{"formula": "SrLa4Al4TiO15", "sg": "Cmmm", "case": "electron carriers", "xc": "HSE06 + spin-orbit coupling", "Seebeck coefficient at 600 K and a carrier concentration of 1e+18 cm⁻³ [μV/K]": -735, "Seebeck coefficient at 600 K and a carrier concentration of 1e+19 cm⁻³ [μV/K]": -537, "Seebeck coefficient at 600 K and a carrier concentration of 1e+20 cm⁻³ [μV/K]": -339, "Seebeck coefficient at 600 K and a carrier concentration of 1e+21 cm⁻³ [μV/K]": -144}
{"formula": "Sc8Ag2Sn", "sg": "C2/m", "xc": "DFT (r2SCAN)", "first-neighbor distance r(Sc–Ag) [angstrom]": 2.77, "first-neighbor distance r(Sc–Sn) [angstrom]": 3.03}
{"formula": "ordered CuIn0.5Al0.5Se0.5S1.5", "sg": "P1", "case": "(10-1) slab, top layer S, then Al, from the bulk band edges", "xc": "hybrid DFT (HSE06)", "surface IP [eV]": 6.3}
{"formula": "C16H16O5S", "sg": "P-1", "case": "self-trapped electron polaron", "xc": "r2SCAN+rVV10", "remark": "no self-trapped carrier was found", "stabilisation energy of the self-trapped state [eV]": 0.00}
{"formula": "vasilite (Pd16S7)", "xc": "DFT (r2SCAN)", "⟨q_Bader⟩(Pd) [e]": 0.17, "⟨q_Bader⟩(S) [e]": -0.38}
{"formula": "ZnAlBS4", "sg": "I-4", "case": "holes", "xc": "r2SCAN + spin-orbit coupling", "highest power factor normalised by the relaxation time at 300 K [×10¹⁰ W/(m K² s)]": 24, "highest power factor normalised by the relaxation time at 600 K [×10¹⁰ W/(m K² s)]": 46, "highest power factor normalised by the relaxation time at 900 K [×10¹⁰ W/(m K² s)]": 52}
{"formula": "Sr2CaMoO6", "sg": "P21/c", "case": "N on O's site, site 4e at 0.36 0.23 0.05, in the growth that favours it most", "xc": "r2SCAN with HSE06 band edges", "remark": "further charges may be stable", "formation energy at the VBM for charge state +3 [eV]": -2.82, "formation energy at the VBM for charge state +2 [eV]": -1.80, "formation energy at the VBM for charge state +1 [eV]": 0.26, "formation energy at the VBM for charge state 0 [eV]": 2.48, "formation energy at the VBM for charge state -1 [eV]": 4.24}
{"formula": "BaHfAu2Ga2", "sg": "P-6m2", "case": "(11-20) slab, slab thickness = 4.4 Å", "xc": "DFT (r2SCAN)", "WF [eV]": 3.5}
{"formula": "Ag3AsSe4", "sg": "Pmn21", "case": "(110) surface", "xc": "DFT (r2SCAN)", "surface energy per unit area [J m-2]": 0.2}
{"formula": "Ti3NbN", "sg": "C2/m", "xc": "DFT (r2SCAN)", "⟨V_Bader⟩(Ti) [Å^3]": 12.2, "⟨V_Bader⟩(Nb) [Å^3]": 23.8, "⟨V_Bader⟩(N) [Å^3]": 12.0}
{"formula": "Co2FeAl(110) grown on BP(110)", "xc": "r2SCAN+rVV10", "minimum atom–atom distance between film and substrate [angstrom]": 2.06, "dipole-induced potential shift at the interface [eV]": -0.52}
{"formula": "KNp4O12", "sg": "C2/m", "xc": "r2SCAN+U", "magnetization M [Bohr magnetons per atom]": 0.0}
{"formula": "ordered BaIn2.5Ga1.5", "sg": "P-4m2", "xc": "DFT (r2SCAN)", "per-atom electron population of the occupied Ga(4s) states": 1.2, "mean energy of the filled gallium 4s states measured from the Fermi level [eV]": -6.34, "per-atom electron population of the occupied Ga(4p) states": 2.3, "mean energy of the filled gallium 4p states measured from the Fermi level [eV]": -3.01}
{"formula": "NbW2S4Te2", "sg": "Cm", "xc": "HSE06+D3(BJ)", "atomic volume [Å^3/atom]": 19}
{"formula": "LaYRuPd", "sg": "F-43m", "xc": "DFT (r2SCAN)", "theoretical band-gap energy [eV]": 0.0}
{"formula": "CuIn4AlSe8", "sg": "P-42m", "xc": "PBEsol+D3(BJ)", "remark": "doubtful: the gap is so narrow that the bands may be inverted", "direction-averaged hole mass m_h (harmonic mean) [m0]": 1.436}